Computed values

Hf<sub>3</sub>AlN (space group Cmcm) / PBEsol+SOC / ⟨v_F²⟩^(1/2) 0.43 ×10⁶ m/s / logarithmic moment ω<sub>ln</sub> of the Eliashberg function 18 meV / ħω̄_2 27 meV / EPC constant λ × second moment of the phonon energy ⟨ω²⟩ 250 meV² / median phonon energy weighted by α²F(ω)/ω 15 meV / energy of the highest-frequency phonon mode 68 meV
SnTa<sub>3</sub>S<sub>6</sub> (space group P6<sub>3</sub>/mcm) / r2SCAN meta-GGA / ⟨v_F²⟩^(1/2) 0.43 ×10⁶ m/s / logarithmic moment ω<sub>ln</sub> of the Eliashberg function 16 meV / ħω̄_2 21 meV / EPC constant λ × second moment of the phonon energy ⟨ω²⟩ 160 meV² / median phonon energy weighted by α²F(ω)/ω 14 meV / energy of the highest-frequency phonon mode 47 meV